DFT results

InRbClF (Cc) was studied in r²SCAN, where its unit-cell volume (Z = 4) equals 478.1 Å³.

PtSSe (P3m1) was studied in r2SCAN+D3(BJ), where its volume of the unit cell (12 atoms) equals 237.7 Å³ and its volume per atom equals 19.81 Å³.

SnSi2GeO8 (P-4m2) was studied in PBEsol, where its volume of the conventional unit cell equals 250.0 Å³ and its number of formula units Z equals 1.

Within Stillinger-Weber (force field), Cd5S3SeTe (R3m) is found to have a unit cell volume (hexagonal axes) of 811.0 Å³ and a number of formula units Z of 3.

Within SevenNet-0 (machine-learned potential), the yttrium tantalum oxide YTaO4 (P-4m2) is found to have a unit-cell volume (Z = 1) of 69.63 Å³.

TiNb2Sn (P42/mmc) was studied in PET-OMat-S (machine-learned potential), where its unit-cell volume (8 atoms) equals 149.3 Å³.

BiTeI (F-43m) was studied in r2SCAN+rVV10, where its unit cell volume equals 1914 Å³, its number of atoms in the cell equals 48 and its volume per atom equals 39.87 Å³.

the Rh-Ag-Ir compound RhAgIr6 (P4/mmm) was studied in r2SCAN-L, where its cell volume equals 118.4 Å³ and its number of atoms in the cell equals 8.

the lanthanum nickel telluride La2Ni2Te (P-6m2) was studied in r2SCAN+rVV10, where its unit cell volume (5 atoms) equals 124.7 Å³ and its volume per atom equals 24.93 Å³.

Within MACE-MPA-0 (machine-learned potential), CuCdBi (F-43m) is found to have a unit cell volume of 280.2 Å³ and a number of formula units Z of 4.

Within r²SCAN, fluorite-type LaH2 (Fm-3m) is found to have a unit cell volume of 181.4 Å³, a number of atoms in the cell of 12 and a volume per atom of 15.12 Å³.

Within r2SCAN+rVV10, 1T-PtSe2 (P-3m1) is found to have a cell volume (3 atoms) of 63.74 Å³.